* rutile MgF2 (space group P42/mnm), Y on Mg's site: r²SCAN with HSE06 band edges (remark: further charges may be stable) no. of unpaired e⁻ (charge +1) 0.00, no. of unpaired e⁻ (charge 0) 1
* CrInSe3 (space group P21/m): r²SCAN+rVV10 Cr quadrupolar coupling constant CQ (absolute value) 2.04 MHz, highest zero-field quadrupole resonance frequency of the Cr nuclei 1.12 MHz
* CdCa9O10 (space group C2/m), calcium self-interstitial: r²SCAN with HSE06 band edges no. of unpaired e⁻ (charge +2) 0.00, no. of unpaired e⁻ (charge +1) 1, no. of unpaired e⁻ (charge 0) 0.00
* CaMg(TeO3)2 (space group C2/c): r2SCAN Pugh ratio (K/G) 2.08, longitudinal sound velocity 3.91 km s⁻¹, transverse sound velocity 2.12 km s⁻¹, Debye velocity 2.36 km s⁻¹, T_Debye 276 K, minimum lattice thermal conductivity 0.70 W m⁻¹ K⁻¹
* Rb5Li4CuMg2Zn3TeS9 (space group Imm2): r²SCAN+rVV10 mass density 3.49 g cm⁻³, E_compound − E_competing phases 23 meV/atom, atomization energy per atom 3.46 eV/atom
* Cs3Sb2Br9 (space group P-3m1), on the r2SCAN+rVV10 structure: HLE17 calculated band-gap energy 2.38 eV [experimental value: optical gap 2.3 eV (trigonal)]
* NiMoTi2 (space group Fm-3m): PET-OMat-S (machine-learned potential) ΔHf -0.28 eV/atom
* LiI(100) (Fm-3m) with an Al(100) (Fm-3m) overlayer: r²SCAN+rVV10 with HSE06 band edges (remark: this method failed a lab check: a barrier's change between two metals on one substrate) Schottky barrier height for electrons 2.81 eV, Schottky barrier height for holes 2.15 eV